Calculated properties

NaTlCaO3 (space group P21/m) was studied in r²SCAN, where its effective mass of holes at 10° to the bc-plane normal equals 0.99 m_0, its b-axis hole effective mass equals 3.2 m_0 and its mh at 10° to [001] equals 3.8 m_0.
Within r²SCAN, MgNbF6 (space group C2/m) is found to have a local magnetic moment on Nb of 0.49 μB.